Calculated properties

## intermetallic PtCu6Au5 [Immm]
DFT (r2SCAN) results
distance between the nearest platinum and copper atoms: 2.66 Å
distance between the nearest copper and gold atoms: 2.67 Å

## intermetallic Ca2PdZn4Ga3 [P-4m2]
DFT (r2SCAN) results
distance between the nearest zinc and gallium atoms: 2.46 Å
distance between the nearest palladium and zinc atoms: 2.52 Å
distance between the nearest calcium and gallium atoms: 3.22 Å

## Na2BaCoV2O8 [P-3]
r²SCAN+U results
distance between the nearest vanadium and oxygen atoms: 1.68 Å
distance between the nearest cobalt and oxygen atoms: 2.09 Å
distance between the nearest sodium and oxygen atoms: 2.34 Å
distance between the nearest barium and oxygen atoms: 2.81 Å

## Li3Fe2GaO6 (lithium iron gallium oxide) [P-3m1]
r²SCAN+U results
distance between the nearest gallium and oxygen atoms: 2.01 Å
distance between the nearest iron and oxygen atoms: 2.03 Å
distance between the nearest lithium and oxygen atoms: 2.14 Å

## C26H32N2NiO2S4 [P-1]
r²SCAN+rVV10 results
distance between the nearest hydrogen and carbon atoms: 1.08 Å
distance between the nearest carbon and oxygen atoms: 1.30 Å
shortest C–C bond length: 1.39 Å
distance between the nearest nitrogen and carbon atoms: 1.45 Å
distance between the nearest carbon and sulfur atoms: 1.70 Å
distance between the nearest nickel and sulfur atoms: 2.18 Å

## K4NaCe3O8 (potassium sodium cerium oxide) [R-3m]
r²SCAN+U results
distance between the nearest cerium and oxygen atoms: 2.29 Å
distance between the nearest sodium and oxygen atoms: 2.51 Å
distance between the nearest potassium and oxygen atoms: 2.69 Å

## Zr4SiC2Sb [P-6m2]
DFT (r2SCAN) results
distance between the nearest zirconium and carbon atoms: 2.32 Å
distance between the nearest zirconium and silicon atoms: 2.84 Å
distance between the nearest zirconium and antimony atoms: 3.02 Å

## dimorphite (As4S3)
r²SCAN+rVV10 results
distance between the nearest arsenic and sulfur atoms: 2.22 Å

## IrCl4F6 [P21/c]
r²SCAN+rVV10 results
distance between the nearest iridium and fluorine atoms: 1.85 Å
shortest Cl–Cl bond length: 1.98 Å

## CaGeO3 perovskite [Pnma]
DFT (r2SCAN) results
distance between the nearest germanium and oxygen atoms: 1.90 Å
distance between the nearest calcium and oxygen atoms: 2.32 Å

## RbLuO2 (rubidium lutetium oxide) [R-3m]
DFT (r2SCAN) results
distance between the nearest lutetium and oxygen atoms: 2.26 Å
distance between the nearest rubidium and oxygen atoms: 2.89 Å

## RbZnRuCl6 (rubidium zinc ruthenium chloride) [P312]
r²SCAN+rVV10 results
distance between the nearest ruthenium and chlorine atoms: 2.37 Å
distance between the nearest zinc and chlorine atoms: 2.45 Å
distance between the nearest rubidium and chlorine atoms: 3.23 Å